{"formula": "FeOCl-type TiNI", "xc": "r²SCAN+D3", "net moment [μB per atom]": 0.00}
{"formula": "ZnTe grown at 900 °C and anion share 0.2 with P and S doping concentrations of 10^17 and 10^17.5 cm⁻³", "xc": "r²SCAN", "remark": "in holes, at the solubility limit", "log10 of the doping limit per cm³": 20.35}
{"formula": "GaSb", "xc": "LDA", "volume [Å³ per atom]": 27.6}
{"formula": "ZrTaSi2", "sg": "P4/mmm", "xc": "PBEsol", "computed band gap [eV]": 0.00}
{"formula": "monoclinic YLiO2", "sg": "P2_1/c", "xc": "HSE06", "computed band gap [eV]": 5.79}
{"formula": "MnKF6", "sg": "C2/m", "xc": "r²SCAN+U", "largest atomic moment [μB]": 1.89, "magnetisation [T]": 0.21, "lead of parallel spins over the best other order [meV per magnetic atom]": 8}
{"formula": "SnKI3", "sg": "Pnma", "xc": "r2SCAN", "bulk modulus [GPa]": 15}
{"formula": "Ag2KCsCl4", "sg": "I-4", "xc": "r²SCAN+rVV10", "net moment [μB per atom]": 0.00}
{"formula": "LiBiSe2", "sg": "Fdd2", "xc": "HSE06", "computed least direct gap [eV]": 1.11}
{"formula": "NiYbH3", "sg": "Pm-3m", "xc": "r²SCAN, harmonic", "ratio of the lowest phonon gap's upper edge to its lower (1 if there is no gap) by r2SCAN": 3.13, "top of the phonon spectrum by r2SCAN [cm⁻¹]": 1305, "lowest optical phonon at Γ (negative if imaginary) by r2SCAN [cm⁻¹]": 137, "mean frequency of H's phonons by r2SCAN [cm⁻¹]": 927}
{"formula": "TlPbSeCl", "sg": "P4/mmm", "xc": "r²SCAN+rVV10", "net moment [μB per atom]": 0.00}
{"formula": "RbNaAu2", "sg": "I4/mcm", "xc": "r²SCAN+rVV10", "net moment [μB per atom]": 0.00}
{"formula": "Li4Sr3Mg13P4", "sg": "P4/nmm", "xc": "r2SCAN", "net moment [μB per atom]": 0.00}
{"formula": "CuNa2SbSe3", "sg": "P2_13", "xc": "r²SCAN+rVV10", "computed least direct gap [eV]": 1.53}
{"formula": "BAlN2", "sg": "P3m1", "xc": "PET-OMAD-S (machine-learned potential)", "mean lattice thermal conductivity at 300 K [W/(m K)]": 31.42, "lattice thermal conductivity across the c axis at 300 K [W/(m K)]": 27.15, "lattice thermal conductivity along the c axis at 300 K [W/(m K)]": 39.96, "mean lattice thermal conductivity at 300 K with a single isotope of each element [W/(m K)]": 31.74}
{"formula": "TiSb2", "sg": "I4/mcm", "xc": "WC", "remark": "doubtful", "density of states within about 0.2 eV of the Fermi level [states/eV per atom]": 0.268}